DFT results

| compound | symmetry | theory | remark | result |
|---|---|---|---|---|
| Cu2SiTe2Se | Cmc2_1 | r²SCAN + spin-orbit coupling | The undoped crystal's own electrons and holes change the coefficient by 10 μV/K or more up to 10¹⁹ per cm³ at 600 K and up to 10²⁰ at 900 K, and the second set's often at heavier doping and lower temperature too. Those values, of which some even have their sign reversed, hang on the gap, and on giving electrons and holes the same relaxation time. r2SCAN usually makes a gap too narrow. HSE06 gives these bands a gap of 0.94 eV | undoped conductivity over relaxation time (c, 300 K) 0.00034 ×10¹⁸ per Ω m s; undoped conductivity over relaxation time (c, 600 K) 0.11 ×10¹⁸ per Ω m s; undoped conductivity over relaxation time (c, 900 K) 0.96 ×10¹⁸ per Ω m s |
| CuS2F | C222_1 | r²SCAN + spin-orbit coupling | The undoped crystal's own electrons and holes change the coefficient by 10 μV/K or more up to 10²¹ per cm³ at 300 K, up to 10²¹ at 600 K and up to 10²¹ at 900 K, and the second set's often at heavier doping and lower temperature too. Those values, of which some even have their sign reversed, hang on the overlap, and on giving electrons and holes the same relaxation time. r2SCAN can close a real gap. HSE06 gives these bands no gap | undoped conductivity over relaxation time (a, 300 K) 52 ×10¹⁸ per Ω m s; undoped conductivity over relaxation time (a, 600 K) 53 ×10¹⁸ per Ω m s; undoped conductivity over relaxation time (a, 900 K) 54 ×10¹⁸ per Ω m s; undoped conductivity over relaxation time (b, 300 K) 130 ×10¹⁸ per Ω m s; undoped conductivity over relaxation time (b, 600 K) 130 ×10¹⁸ per Ω m s; undoped conductivity over relaxation time (b, 900 K) 130 ×10¹⁸ per Ω m s |